Simulation summary

With PET-OMat-S (machine-learned potential), we obtain for Ag₂PdTi₃ in P4/mmm, tetragonal a compression modulus of 112 GPa.
Calculations on Al₄PtIr₃ in P4/mmm, tetragonal with r²SCAN yield a compression modulus of 236 GPa.
Calculations on Zn₂La in P6/mmm, hexagonal with r²SCAN yield a compression modulus of 52 GPa.
Calculations on LiRb₂PO₄ in Cmc2₁, orthorhombic with r²SCAN yield a compression modulus of 40 GPa.